* tetragonal Cd2AsI (I-42d): r²SCAN conventional cell volume 544.5 Å³, number of formula units Z 4